First-principles data

With r²SCAN, we obtain for ScMgNiGa (F-43m) a ΔE_hull of 126 meV atom⁻¹, a cohesive energy of 3.69 eV per atom, a density of states at the Fermi energy of 0.58 per eV per atom, an unenhanced Sommerfeld coefficient γ of 5.48 mJ/(mol K²) and a D_calc of 5.06 g/cm³.
With r²SCAN, we obtain for NiCuAuIn (F-43m) a ΔE_hull of 71 meV atom⁻¹, a cohesive energy of 3.67 eV per atom, a density of states at the Fermi energy of 0.39 per eV per atom, an unenhanced Sommerfeld coefficient γ of 3.68 mJ/(mol K²), a D_calc of 12.2 g/cm³ and a formation energy with SOC of -0.084 eV per atom.
Calculations on BaIrIn (P21/c) with r²SCAN yield a ΔE_hull of 96 meV atom⁻¹, a cohesive energy of 4.27 eV per atom, a density of states at the Fermi energy of 0.44 per eV per atom, an unenhanced Sommerfeld coefficient γ of 3.12 mJ/(mol K²), a D_calc of 8.23 g/cm³ and a formation energy with SOC of -0.402 eV per atom.
With r²SCAN, we obtain for Sc7Pt2Te2 (Imm2) a ΔE_hull of 3 meV atom⁻¹, a cohesive energy of 5.08 eV per atom, a density of states at the Fermi energy of 0.74 per eV per atom, an unenhanced Sommerfeld coefficient γ of 19.2 mJ/(mol K²), a D_calc of 6.45 g/cm³ and a formation energy with SOC of -1.064 eV per atom.
With r²SCAN, we obtain for TaNb2O6 (P42/mnm) a ΔE_hull of 37 meV atom⁻¹, a cohesive energy of 7.02 eV per atom, a density of states at the Fermi energy of 0.24 per eV per atom, an unenhanced Sommerfeld coefficient γ of 5.04 mJ/(mol K²), a D_calc of 7.19 g/cm³ and a formation energy with SOC of -2.813 eV per atom.
Calculations on Cu3CrSe4 (P-43m) with r²SCAN yield a ΔE_hull of 45 meV atom⁻¹, a cohesive energy of 3.54 eV per atom, a density of states at the Fermi energy of 0.29 per eV per atom, an unenhanced Sommerfeld coefficient γ of 5.52 mJ/(mol K²) and a D_calc of 5.29 g/cm³.
Calculations on HfZrFeCu (F-43m) with r²SCAN yield a ΔE_hull of 97 meV atom⁻¹, a cohesive energy of 5.25 eV per atom, a density of states at the Fermi energy of 0.70 per eV per atom, an unenhanced Sommerfeld coefficient γ of 6.64 mJ/(mol K²), a D_calc of 9.74 g/cm³ and a formation energy with SOC of -0.099 eV per atom.
Calculations on LaZn2Ga2 (I4/mmm) with r²SCAN yield a ΔE_hull of 0.0 meV atom⁻¹, a cohesive energy of 3.10 eV per atom, a density of states at the Fermi energy of 0.27 per eV per atom, an unenhanced Sommerfeld coefficient γ of 3.15 mJ/(mol K²) and a D_calc of 6.97 g/cm³.
With r²SCAN, we obtain for Ca4Ni (Pm-3m) a ΔE_hull of 48 meV atom⁻¹, a cohesive energy of 2.60 eV per atom, a density of states at the Fermi energy of 0.65 per eV per atom, an unenhanced Sommerfeld coefficient γ of 7.60 mJ/(mol K²) and a D_calc of 2.10 g/cm³.
Calculations on Li2Pd3Al (P-3m1) with r²SCAN yield a ΔE_hull of 0.0 meV atom⁻¹, a cohesive energy of 3.88 eV per atom, a density of states at the Fermi energy of 0.16 per eV per atom, an unenhanced Sommerfeld coefficient γ of 2.28 mJ/(mol K²) and a D_calc of 7.55 g/cm³.
With r2SCAN+rVV10, we obtain for CsRb2ThBr8 (P2/m) a ΔE_hull of 37 meV atom⁻¹, a cohesive energy of 3.57 eV per atom, a density of states at the Fermi energy of 0.05 per eV per atom, an unenhanced Sommerfeld coefficient γ of 1.3 mJ/(mol K²), a D_calc of 4.46 g/cm³ and a formation energy with SOC of -1.853 eV per atom.
With r²SCAN, we obtain for cubic nickel diphosphide (NiP2) (Pa-3) a ΔE_hull of 10 meV atom⁻¹, a cohesive energy of 4.23 eV per atom, a density of states at the Fermi energy of 0.06 per eV per atom, an unenhanced Sommerfeld coefficient γ of 0.42 mJ/(mol K²) and a D_calc of 4.98 g/cm³. When it is measured, the density is 4.7 g/cm³ (pyrite).